CuAu-I ordered GaInAs2 (P-4m2) / r²SCAN with spin–orbit coupling (remark: The undoped crystal's own electrons and holes change the coefficient by 10 μV/K or more up to 10¹⁸ per cm³ at 600 K and up to 10¹⁹ at 900 K, and the second set's often at heavier doping and lower temperature too. Those values, of which some even have their sign reversed, hang on the gap, and on giving electrons and holes the same relaxation time. r2SCAN usually makes a gap too narrow. HSE06 gives these bands a gap of 0.59 eV) / Seebeck coefficient S (undoped, DOS scattering, 300 K) -450 μV K⁻¹ / Seebeck coefficient S (undoped, DOS scattering, 600 K) -206 μV K⁻¹ / Seebeck coefficient S (undoped, DOS scattering, 900 K) -133 μV K⁻¹
La3SbN2 (Pmmn) / HSE06 with spin–orbit coupling / Seebeck coefficient S (undoped, DOS scattering, 300 K) -187 μV K⁻¹ / Seebeck coefficient S (undoped, DOS scattering, 600 K) -76 μV K⁻¹ / Seebeck coefficient S (undoped, DOS scattering, 900 K) -30 μV K⁻¹
Ge2SiS6 (Ibam) / r²SCAN with spin–orbit coupling / Seebeck coefficient S (undoped, DOS scattering, 900 K) -521 μV K⁻¹
Sn3BaTe4 (Cmmm) / r²SCAN with spin–orbit coupling (remark: The undoped crystal's own electrons and holes change the coefficient by 10 μV/K or more up to 10¹⁸ per cm³ at 600 K and up to 10¹⁹ at 900 K, and the second set's often at heavier doping and lower temperature too. Those values, of which some even have their sign reversed, hang on the gap, and on giving electrons and holes the same relaxation time. r2SCAN usually makes a gap too narrow. HSE06 gives these bands a gap of 0.41 eV) / Seebeck coefficient S (undoped, DOS scattering, 300 K) 200 μV K⁻¹ / Seebeck coefficient S (undoped, DOS scattering, 600 K) 95 μV K⁻¹ / Seebeck coefficient S (undoped, DOS scattering, 900 K) 20 μV K⁻¹
stannite ZnCu2GeSe4 / r²SCAN with spin–orbit coupling (remark: The undoped crystal's own electrons and holes change the coefficient by 10 μV/K or more up to 10¹⁹ per cm³ at 300 K, up to 10²⁰ at 600 K and up to 10²⁰ at 900 K, and the second set's often at heavier doping and lower temperature too. Those values, of which some even have their sign reversed, hang on the gap, and on giving electrons and holes the same relaxation time. r2SCAN usually makes a gap too narrow. HSE06 gives these bands a gap of 0.73 eV) / Seebeck coefficient S (undoped, DOS scattering, 300 K) -87 μV K⁻¹ / Seebeck coefficient S (undoped, DOS scattering, 600 K) -46 μV K⁻¹ / Seebeck coefficient S (undoped, DOS scattering, 900 K) -31 μV K⁻¹
In5As3Se3 (Pmm2) / r²SCAN with spin–orbit coupling (remark: The undoped crystal's own electrons and holes change the coefficient by 10 μV/K or more up to 10¹⁹ per cm³ at 600 K and up to 10¹⁹ at 900 K, and the second set's often at heavier doping and lower temperature too. Those values, of which some even have their sign reversed, hang on the gap, and on giving electrons and holes the same relaxation time. r2SCAN usually makes a gap too narrow. HSE06 gives these bands a gap of 0.85 eV) / Seebeck coefficient S (undoped, DOS scattering, 300 K) -649 μV K⁻¹ / Seebeck coefficient S (undoped, DOS scattering, 600 K) -307 μV K⁻¹ / Seebeck coefficient S (undoped, DOS scattering, 900 K) -201 μV K⁻¹
BiGeTe3 (C2/m) / HSE06 with spin–orbit coupling / Seebeck coefficient S (undoped, DOS scattering, 300 K) -38 μV K⁻¹ / Seebeck coefficient S (undoped, DOS scattering, 600 K) -56 μV K⁻¹ / Seebeck coefficient S (undoped, DOS scattering, 900 K) -75 μV K⁻¹
CeLi2N2 (P-3m1) / r²SCAN with spin–orbit coupling (remark: The undoped crystal's own electrons and holes change the coefficient by 10 μV/K or more up to 10¹⁸ per cm³ at 900 K, and the second set's often at heavier doping and lower temperature too. Those values hang on the gap, and on giving electrons and holes the same relaxation time. r2SCAN usually makes a gap too narrow. HSE06 gives these bands a gap of 2.68 eV) / Seebeck coefficient S (undoped, DOS scattering, 900 K) 776 μV K⁻¹
ZrGeTeSe3 (Cmc21) / HSE06 with spin–orbit coupling / Seebeck coefficient S (undoped, DOS scattering, 600 K) 378 μV K⁻¹ / Seebeck coefficient S (undoped, DOS scattering, 900 K) 289 μV K⁻¹
BeHg3Te4 (I-42m) / r²SCAN with spin–orbit coupling (remark: The undoped crystal's own electrons and holes change the coefficient by 10 μV/K or more up to 10¹⁹ per cm³ at 600 K and up to 10¹⁹ at 900 K, and the second set's often at heavier doping and lower temperature too. Those values, of which some even have their sign reversed, hang on the gap, and on giving electrons and holes the same relaxation time. r2SCAN usually makes a gap too narrow. HSE06 gives these bands a gap of 0.60 eV) / Seebeck coefficient S (undoped, DOS scattering, 300 K) -365 μV K⁻¹ / Seebeck coefficient S (undoped, DOS scattering, 600 K) -174 μV K⁻¹ / Seebeck coefficient S (undoped, DOS scattering, 900 K) -119 μV K⁻¹
CuAgS (Cmcm) / r²SCAN with spin–orbit coupling (remark: The undoped crystal's own electrons and holes change the coefficient by 10 μV/K or more up to 10¹⁹ per cm³ at 600 K and up to 10²⁰ at 900 K, and the second set's often at heavier doping and lower temperature too. Those values, of which some even have their sign reversed, hang on the gap, and on giving electrons and holes the same relaxation time. r2SCAN usually makes a gap too narrow. HSE06 gives these bands a gap of 1.04 eV) / Seebeck coefficient S (undoped, DOS scattering, 600 K) 136 μV K⁻¹
PbS3 (P21/m) / HSE06 with spin–orbit coupling / Seebeck coefficient S (undoped, DOS scattering, 300 K) -86 μV K⁻¹ / Seebeck coefficient S (undoped, DOS scattering, 600 K) 18 μV K⁻¹ / Seebeck coefficient S (undoped, DOS scattering, 900 K) 37 μV K⁻¹